Simulation summary

[HSE06] CsNi(CO3)2 (space group C2/c): magnitude of the largest Ni magnetic moment within atomic spheres = 1.66 Bohr magnetons
[HSE06] Li2PdRhF8 (space group Cmmm): magnitude of the largest Pd magnetic moment within atomic spheres = 0.66 Bohr magnetons
[HSE06] hexagonal FeInO3: magnitude of the largest Fe magnetic moment within atomic spheres = 3.89 Bohr magnetons
[HSE06] ZnPaMo2O8 (space group I-4): magnitude of the largest Mo magnetic moment within atomic spheres = 1.04 Bohr magnetons